Computed values

Sn2Si6C7Ge (Cm), As substituting for C (site 2 of 7), 1 in 14; DFT-PBEsol (remark: doubtful: the cell isn't fully relaxed); substitution energy 2.71 eV
TaSi<sub>2</sub> (P3<sub>1</sub>12, no. 151), Ta-site Al, 1 in 9; DFT-PBEsol; substitution energy 3.01 eV
chalcopyrite AgGaSe<sub>2</sub> (I-42d, no. 122), Ag-site Co, 1 in 8; MS1; substitution energy 0.62 eV
ScBi<sub>2</sub>AlO<sub>6</sub> (P2<sub>1</sub>/c, no. 14), Bi-site Cd, 1 in 8; MACE-MPA-0 (machine-learned potential); substitution energy 0.39 eV
YAg<sub>8</sub>Al<sub>4</sub> (C2/m, no. 12), Al-site In, 1 in 8; PET-OMat-S (machine-learned potential); substitution energy 0.61 eV
Sc<sub>4</sub>InC<sub>2</sub>S (P-6m2, no. 187), In-site Si, 1 in 4; DFT (LDA) (remark: doubtful: it includes the strain energy of another functional's geometry); substitution energy 0.34 eV
PtPb<sub>2</sub> (I4/mcm, no. 140), Pb-site As, 1 in 16; r2SCAN+rVV10; substitution energy 0.43 eV
TaNbV2O6 (R3), W substituting for V (site 1 of 2), 1 in 8; optPBE-vdW (remark: doubtful: it includes the strain energy of another functional's geometry); substitution energy 2.57 eV
UNi<sub>4</sub>Al (F-43m, no. 216), Al-site In, 1 in 4; DFT (LDA); substitution energy 0.66 eV
Ba<sub>5</sub>CrN<sub>5</sub> (C2/m, no. 12), N-site Si (site 1 of 3), 1 in 20; r2SCAN+rVV10+SOC; substitution energy 2.64 eV
L12 VCo<sub>3</sub>, Co-site Fe, 1 in 24; DFT-PBEsol; substitution energy 0.17 eV
CaPtAs (Pmc2<sub>1</sub>, no. 26), Ca-site Sc (next to 4 As and 6 Pt), 1 in 8; WC (remark: doubtful: it includes the strain energy of another functional's geometry); substitution energy 0.06 eV